Simulation summary

crystal; space group; system; functional; remark; result
beta-gallium(III) oxide; C2/m; S on the O site paired with S on the O site; HSE06; "S_O–S_O(+4) may not be converged; the host may rearrange around S_O–S_O(+4)"; "(4+/2+) level relative to the valence band maximum 0.70 eV; (4+/2+) level's depth below the conduction band minimum 3.49 eV"
C₄H₄BrN₂NaO₃; C2/c; Cl on the O site, frac. coords [0.15, 0.36, 0.86], Wyckoff symbol 8f; HSE06; -; "(+/0) level relative to the valence band maximum 1.87 eV; (+/0) level's depth below the conduction band minimum 2.60 eV; (0/-) level relative to the valence band maximum 4.05 eV; (0/-) level's depth below the conduction band minimum 0.42 eV"
amorphous Al₂₈.₅₇Mg₁₄.₂₉O₅₇.₁₄ (at.%); -; O vacancy defect, site-averaged; HSE06; "this method failed its lab check; a learned potential made the glass"; "(2+/+) level relative to the valence band maximum 3.94 eV; (2+/+) level's depth below the conduction band minimum 1.24 eV; (+/0) level relative to the valence band maximum 3.33 eV; (+/0) level's depth below the conduction band minimum 1.85 eV; (2+/0) level relative to the valence band maximum 3.63 eV; (2+/0) level's depth below the conduction band minimum 1.54 eV"
CaSnO3; Pnma; Al on Sn's site; r2SCAN with HSE06 band edges; -; "(0/-) level relative to the valence band maximum 1.32 eV; (0/-) level's depth below the conduction band minimum 2.86 eV"
In₂MoO₄(TeO₃)₂; P2₁/c; O vacancy defect, Wyckoff position 4e at (0.39, 0.58, 1.0); r2SCAN+rVV10 with HSE06 band edges; further charges may be stable; "(2+/+) level relative to the valence band maximum 1.95 eV; (2+/+) level's depth below the conduction band minimum 1.97 eV"
Rb₄Th₂(P₂Se₆)₃; P1̄; Br on the Se site, crystallographic site 2i, (x, y, z) = (0.27, 0.03, 0.98); HSE06; -; "(+/-) level relative to the valence band maximum 1.19 eV; (+/-) level's depth below the conduction band minimum 1.14 eV"
Hf₂ON₂; I4/mmm; F on the O site; HSE06; -; "(+/0) level relative to the valence band maximum 2.99 eV; (+/0) level's depth below the conduction band minimum 0.04 eV"
Ca₂MgAs₂; Cmc2₁; La on the Ca site, Wyck. 4a, frac. coords. 0 0.2 0.34; r2SCAN+rVV10 with HSE06 band edges; -; "(+/0) level relative to the valence band maximum 1.87 eV; (+/0) level's depth below the conduction band minimum 0.02 eV"
B1 magnesium oxide; -; O vacancy defect paired with an O vacancy defect; r2SCAN; -; "(4+/3+) level relative to the valence band maximum 0.84 eV; (3+/2+) level relative to the valence band maximum 1.60 eV; (2+/+) level relative to the valence band maximum 2.32 eV; (+/0) level relative to the valence band maximum 3.34 eV"
Dy2OS2; P21/c; F on S's site, site 4e at 0.18 0.63 0.58; HSE06; 4f levels left out; "(+/0) level relative to the valence band maximum 3.45 eV; (+/0) level's depth below the conduction band minimum 0.09 eV"
scandium niobate; Pnc2; F on the O site, Wyckoff 4c, x = 0.19, y = 0.21, z = 0.29; HSE06; further charges may be stable; "(+/0) level relative to the valence band maximum 4.09 eV; (+/0) level's depth below the conduction band minimum 0.83 eV"
Ca₃SeS₂; P3̄m1; S vacancy defect; r2SCAN with HSE06 band edges; further charges may be stable; "(2+/+) level relative to the valence band maximum 1.35 eV; (2+/+) level's depth below the conduction band minimum 1.76 eV; (+/0) level relative to the valence band maximum 2.45 eV; (+/0) level's depth below the conduction band minimum 0.66 eV"
thorium nitride fluoride; R3̄m; N vacancy defect; DD-RSH-CAM; -; "(3+/2+) level relative to the valence band maximum 1.34 eV; (3+/2+) level's depth below the conduction band minimum 2.59 eV"
CsOH; Pnma; Cs vacancy; r2SCAN with HSE06 band edges; further charges may be stable; "(0/-) level relative to the valence band maximum 1.54 eV; (0/-) level's depth below the conduction band minimum 3.89 eV"
Cs₂UO₂(P₂O₇); Pmmn; interstitial Cs; r2SCAN with HSE06 band edges; further charges may be stable; "(+/0) level relative to the valence band maximum 3.01 eV; (+/0) level's depth below the conduction band minimum 1.34 eV"
AgZnInTe₃; Cm; Ag vacancy defect; HSE06; -; "(0/-) level relative to the valence band maximum 0.03 eV; (0/-) level's depth below the conduction band minimum 0.99 eV"